{"compound": "Ca3MgSnTe5", "space_group": "P3m1", "method": "r²SCAN", "unit-cell volume [Å³]": 627.0, "number of formula units Z": 2, "volume per atom [Å³]": 31.35}
{"compound": "Br3CuI3Li5", "space_group": "P31m", "method": "r2SCAN+D4", "unit-cell volume (12 atoms) [Å³]": 332.8}
{"compound": "scandium aluminate", "space_group": "R3c", "method": "rigid-ion Morse (force field)", "unit-cell volume (hexagonal axes, Z = 6) [Å³]": 301.2, "volume per atom [Å³]": 10.04}
{"compound": "KSbP2", "space_group": "Fd-3m", "method": "GGA-PBEsol", "unit-cell volume [Å³]": 1531, "number of formula units Z": 8}
{"compound": "GaGeTi6", "space_group": "P-6m2", "method": "r²SCAN", "unit-cell volume (8 atoms) [Å³]": 128.2}
{"compound": "As2Bi4Se3", "space_group": "P-3m1", "method": "r2SCAN+D3(BJ)", "unit-cell volume (Z = 1) [Å³]": 251.3, "volume per atom [Å³]": 27.93}
{"compound": "ordered Hf0.5Ti1.5Al", "space_group": "P-6m2", "method": "r²SCAN", "unit-cell volume [Å³]": 207.4, "number of atoms in the cell": 12}
{"compound": "Ga7Mg16N32P8Tl", "space_group": "Cm", "method": "r2SCANh", "unit-cell volume [Å³]": 1414, "number of atoms in the cell": 128}
{"compound": "Ir4Li3NaSn4Ti4", "space_group": "P-43m", "method": "GGA-PBEsol", "unit-cell volume [Å³]": 248.3, "number of atoms in the cell": 16}
{"compound": "dhcp La", "space_group": "P63/mmc", "method": "GGA-PBE", "unit-cell volume (4 atoms) [Å³]": 148.4}
{"compound": "orthorhombic thallium iodide", "method": "GGA-PBE", "unit-cell volume [Å³]": 338.2, "number of formula units Z": 4}
{"compound": "In2GeS", "space_group": "I-42d", "method": "r2SCAN+rVV10", "unit-cell volume [Å³]": 438.6, "number of atoms in the cell": 16}
{"compound": "AsNbO4", "space_group": "Pnna", "method": "GGA-PBEsol", "unit-cell volume [Å³]": 318.7, "number of formula units Z": 4}
{"compound": "Co6Fe", "space_group": "R-3", "method": "revTPSS", "unit-cell volume (hexagonal axes) [Å³]": 222.6, "number of atoms in the cell": 21}
{"compound": "Na2GaAlSe4", "space_group": "I-4", "method": "r2SCAN+rVV10", "unit-cell volume [Å³]": 410.4, "number of formula units Z": 2, "volume per atom [Å³]": 25.65}
{"compound": "MnIr3O8", "space_group": "R-3m", "method": "rev-vdW-DF2", "unit-cell volume (hexagonal axes) [Å³]": 421.8, "number of atoms in the cell": 36, "volume per atom [Å³]": 11.72}